First-principles data

Compound, Symmetry, Method, Remark, Result
cubic PtFe, Pm-3m, DFT (LDA), not the ground state, unit-cell volume 26.52 Å³; number of formula units Z 1; volume per atom 13.26 Å³
monoclinic Si2SO3, C2, DFT (r2SCAN), -, unit-cell volume 199.3 Å³; number of formula units Z 2